According to r2SCAN, Ca2 In2 O5 (space group Pnma) has a second-order elastic constant C44 of 53.3 GPa, a second-order elastic constant C55 of 37.3 GPa and a second-order elastic constant C66 of 45.1 GPa.
According to PBEsol, W3TiRh2 (space group Fmm2) has a density of states N(E) averaged over approximately EF ± 0.2 eV of 0.901 states/eV per atom, an unscreened plasma energy averaged over polarisation directions of 3.175 eV and a direction-averaged ρλ of 13.06 10⁻¹⁶ Ω m².
At the r2SCAN level, Au4 Lu1 (space group I4/mmm) shows a density of states N(E) averaged over approximately EF ± 0.2 eV of 0.355 states/eV per atom, a Hill-averaged shear modulus GH of 29.61 GPa, a modulus of elasticity (Hill average) of 82.28 GPa, a C11 of 149.0 GPa, a C12 of 111.2 GPa and a C13 of 107.1 GPa.
At the r2SCAN level, As1 P3 Sc8 Se4 (space group R-3m) shows an average volume per atom of 19.9 Å³ per atom.
At the r2SCAN level, Cu1 F6 H1 Sr1 (space group P-1) shows an average volume per atom of 12.3 Å³ per atom.
At the r2SCAN level, Ca2NiAu (space group Amm2) shows an average Ca Bader charge of 1.34 e, an average Ni Bader charge of -1.10 e and an average Au Bader charge of -1.58 e.
At the r2SCAN level, a neutral Al vacancy defect (v_Al) in Al14 Ca11 O32 (space group C2) (site 4c at 0.23 0.88 0.21, Al-rich) shows an unrelaxed defect formation energy of 13.80 eV and a total moment difference (final − initial) of 1 μ_B.
According to r²SCAN+rVV10 with HSE06 band edges, Se on the Br site (Se_Br) in CsCdBr3 (caesium cadmium bromide) (space group P6_3/mmc) (in the growth that favours it most) has a defect formation energy at the valence band maximum (q = +3) of -0.66 eV, a defect formation energy at the valence band maximum (q = +2) of -0.05 eV, a defect formation energy at the valence band maximum (q = +1) of 0.09 eV, a defect formation energy at the valence band maximum (q = 0) of 1.40 eV and a defect formation energy at the valence band maximum (q = -1) of 3.10 eV.